DFT results

Task: estimate the HSE06 result for CuAl2AsSe2 (I-4m2).
Answer: calculated Eg 1.88 eV

Task: estimate the r2SCAN shifted to the HSE06 gap result for triclinic BaAsF5 (P-1).
Answer: RI (long-wavelength limit) 1.59, ε_inf 2.52, refractive index n (λ = 589 nm) 1.60, zero-frequency electronic birefringence Δn(0) 0.072, optical anisotropy Δn (589 nm) 0.077 and constringence 57

Q: What does r2SCAN+rVV10 give for triclinic C4H8N16O2 (P-1)?
A: The calculated Eg is 1.71 eV.

Q: What does PBEsol+U give for monoclinic Ca3CuRhO6 (C2/c)?
A: The static dielectric constant is 18.1.

Task: estimate the HSE06 result for rhombohedral Sr8RuRhO12 (R-3).
Answer: largest local magnetic moment (spin contribution) 2.115 μ_B

Q: What does r2SCAN give for tetragonal ZrNiPtZn (I-4m2)?
A: The formation enthalpy is -0.67 eV/atom.

Task: estimate the MACE-MPA-0 (machine-learned potential) result for monoclinic IrCo2NiGe4 (Pm).
Answer: lowest zone-center optical phonon frequency (negative if imaginary) 89.07 1/cm

Task: estimate the HSE06 result for the (Ge_{C} + O_{C}) complex in cubic diamond (C) (remark: shallow levels aren't counted).
Answer: most positive stable charge state 2 e and lower limit of the stable charge-state range -2 e